Calculated properties

Crystal	Space group	System	Theory	Remark	Result	experiment
amorphous Co-Fe-Y alloy (28 at.% Fe and 13 at.% Y, balance Co)	-	-	r2SCAN	a learned potential made the glass	vibrational specific heat (harmonic, T = 100 K) 0.238 J g⁻¹ K⁻¹; vibrational specific heat (harmonic, T = 150 K) 0.310 J g⁻¹ K⁻¹; vibrational specific heat (harmonic, T = 200 K) 0.345 J g⁻¹ K⁻¹; vibrational specific heat (harmonic, T = 250 K) 0.364 J g⁻¹ K⁻¹; vibrational specific heat (harmonic, T = 300 K) 0.375 J g⁻¹ K⁻¹; vibrational specific heat (harmonic, T = 400 K) 0.387 J g⁻¹ K⁻¹	-
tetragonal GaCrSbO6	P42nm	at a temperature of 300 K	r2SCAN+U	-	cutoff frequency for 50% of the phonon heat transport 92 1/cm; cutoff frequency for 90% of the phonon heat transport 211 1/cm	-
Y5IrAu4	P4/mmm	-	r2SCAN	-	yttrium 4d occupation number per atom 2.1; normalized first moment of the occupied Y 4d projected density of states about E_F -2.67 eV; iridium 5d occupation number per atom 8.1; normalized first moment of the occupied Ir 5d projected density of states about E_F -2.44 eV; gold 5d occupation number per atom 9.6; normalized first moment of the occupied Au 5d projected density of states about E_F -5.09 eV	-
trigonal MoSiO2	P3m1	under 1 GPa pressure	rev-vdW-DF2	-	volume per atom 11.4 Å³ per atom	-
R-niobia	-	-1% uniaxial deformation along [010]	PBEsol	-	lowest optical phonon frequency at Γ (imaginary shown as negative) 117.6 1/cm; mean high-frequency relative permittivity 5.230; mean long-wavelength refractive index 2.287	unstrained Nb2O5 (B, C2/c): refractive index 2.64 (at 632.8 nm)
monoclinic strontium molybdate (SrMoO4)	P21/c	-	r2SCAN	-	F_vib(50 K) 65 meV atom⁻¹; F_vib(100 K) 62 meV atom⁻¹; F_vib(200 K) 48 meV atom⁻¹; F_vib(298 K) 26 meV atom⁻¹; F_vib(600 K) -76 meV atom⁻¹; F_vib(1000 K) -267 meV atom⁻¹	-
orthorhombic yttrium molybdate (Y2Mo3O12)	Pba2	Ce_Y, Wyckoff site 4c, atomic coordinates 0.01, 0.19, 0	r2SCAN with HSE06 band edges	-	emission FWHM at 300 K for hole capture in charge state 0 0.67 eV	-
TaVMn	Imma	-	r2SCAN	-	D(E) averaged from about 0.2 eV below to about 0.2 eV above E_F 0.875 states/eV per atom	-
RbK2RhCl6	Pmmn	-	r2SCAN+rVV10	-	rubidium 4p occupation number per atom 6.0; normalized first moment of the occupied Rb 4p projected density of states about the VBM -9.90 eV; potassium 3p occupation number per atom 6.0; normalized first moment of the occupied K 3p projected density of states about the VBM -12.47 eV; rhodium 4d occupation number per atom 7.6; normalized first moment of the occupied Rh 4d projected density of states about the VBM -1.94 eV	-
orthorhombic HfCd	Cmcm	(001) face	PBEsol	-	E_surf 1.43 J m⁻²	-
monoclinic Ti4NbTe8	C2/m	-	r2SCAN+rVV10	-	volume per atom 26.1 Å³ per atom	-
orthorhombic Ti3Ir2AgGaAl2	Amm2	-	r2SCAN	-	D(E) averaged from about 0.2 eV below to about 0.2 eV above E_F 0.458 states/eV per atom	-